Within r²SCAN, Al2O2Te (space group Cmc21) is found to have a conventional cell volume (Z = 4) of 343.0 Å³.
ZrAg2F6 (space group P-31m, No. 162) was studied in B1WC, where its conventional cell volume equals 140.1 Å³, its number of atoms in the cell equals 9 and its volume per atom equals 15.57 Å³.
Within r²SCAN, Eu2MgH6 (space group P-3m1) is found to have a conventional cell volume (9 atoms) of 102.1 Å³.
Within PBEsol, Li5Hg (space group P-6m2, No. 187) is found to have a conventional cell volume of 120.5 Å³ and a number of formula units Z of 1.
SnAsTe3 (space group P2_1/m, No. 11) was studied in r²SCAN, where its conventional cell volume equals 323.8 Å³, its number of formula units Z equals 2 and its volume per atom equals 32.38 Å³.
TiMnO2Br2 (space group Pmm2, No. 25) was studied in LDA, where its conventional cell volume (Z = 1) equals 105.5 Å³.
Within PBE, LiCaAlF6 (space group P-31c) is found to have a conventional cell volume of 218.1 Å³, a number of formula units Z of 2 and a volume per atom of 12.12 Å³.
In2SbGaAlAs5 (space group Cm, No. 8) was studied in SevenNet-0 (machine-learned potential), where its conventional cell volume equals 554.4 Å³ and its number of atoms in the cell equals 20.
Within PET-OMat-S (machine-learned potential), La3ScS (space group Pm-3m) is found to have a conventional cell volume (5 atoms) of 171.3 Å³ and a volume per atom of 34.26 Å³.
Within r²SCAN, CdMoTeO6 (cadmium telluromolybdate) (space group P-42_1m, No. 113) is found to have a conventional cell volume (Z = 2) of 255.1 Å³ and a volume per atom of 14.17 Å³.
AgIr2Sc3 (space group Cmmm, No. 65) was studied in r²SCAN, where its conventional cell volume (Z = 2) equals 210.3 Å³.
Hf2MoNi (space group P4/mmm) was studied in LDA, where its conventional cell volume (4 atoms) equals 64.49 Å³.
Within r2SCAN+rVV10, LiClF2 (space group I-42d, No. 122) is found to have a conventional cell volume of 472.0 Å³, a number of atoms in the cell of 32 and a volume per atom of 14.75 Å³.
Within r2SCAN+rVV10, MgLiBr3 (space group R-3, No. 148) is found to have a conventional cell volume (hexagonal axes, Z = 6) of 719.4 Å³ and a volume per atom of 23.98 Å³.
Within r²SCAN, Mo4GdC4 (space group I4/m, No. 87) is found to have a conventional cell volume of 229.3 Å³ and a number of formula units Z of 2.
Within r2SCAN+rVV10, Pd2BaS4 (space group P2_1/m, No. 11) is found to have a conventional cell volume of 307.6 Å³ and a number of atoms in the cell of 14.
C3IN (space group P2_1/m, No. 11) was studied in r2SCAN+D3(BJ), where its conventional cell volume (Z = 2) equals 211.5 Å³ and its volume per atom equals 21.15 Å³.
Nb3WFe2 (space group P4/mmm) was studied in PBEsol, where its conventional cell volume equals 89.26 Å³, its number of formula units Z equals 1 and its volume per atom equals 14.88 Å³.
GeSi4 (space group R3m, No. 160) was studied in GFN1-xTB (tight binding), where its conventional cell volume (hexagonal axes) equals 672.1 Å³, its number of atoms in the cell equals 30 and its volume per atom equals 22.40 Å³.
Co3Yb (space group R-3m, No. 166) was studied in r²SCAN, where its conventional cell volume (hexagonal axes, Z = 9) equals 515.2 Å³.
Within HSE06, Nb2CaO4 (space group Pbcm, No. 57) is found to have a conventional cell volume of 348.3 Å³ and a number of atoms in the cell of 28.
Li2RbBr3 (space group Cmc2_1, No. 36) was studied in r2SCAN+rVV10, where its conventional cell volume equals 679.9 Å³ and its number of atoms in the cell equals 24.
Within SevenNet-l3i5 (machine-learned potential), HfZr2GeO8 (space group Pmm2) is found to have a conventional cell volume (Z = 1) of 136.1 Å³.
Within PBEsol, NiPdSi2 (space group Cm, No. 8) is found to have a conventional cell volume (8 atoms) of 102.2 Å³.
AlSc3N4 (space group P-43m, No. 215) was studied in PBE, where its conventional cell volume equals 108.8 Å³ and its number of formula units Z equals 1.
Within HSE12s, Zr2HfN3 (space group P-6m2, No. 187) is found to have a conventional cell volume of 140.7 Å³, a number of formula units Z of 2 and a volume per atom of 11.72 Å³.
Within r2SCAN+U, FeNiRb2O4 (space group I-4, No. 82) is found to have a conventional cell volume (Z = 2) of 264.2 Å³.
Within PET-OMAD-S (machine-learned potential), ScBiCu2Se4 (space group Amm2, No. 38) is found to have a conventional cell volume (Z = 2) of 387.9 Å³.
PbKCl3 (space group Pm-3m, No. 221) was studied in PBEsol, where its conventional cell volume equals 174.8 Å³ and its number of atoms in the cell equals 5.
Within PBEsol, Be2MgP2 (space group P-3m1, No. 164) is found to have a conventional cell volume of 70.26 Å³, a number of atoms in the cell of 5 and a volume per atom of 14.05 Å³.
CaBeGe (space group P4/nmm) was studied in r²SCAN, where its conventional cell volume equals 111.7 Å³ and its number of atoms in the cell equals 6.
Within HSE06, GaV3N (space group Cmcm, No. 63) is found to have a conventional cell volume (Z = 4) of 231.2 Å³.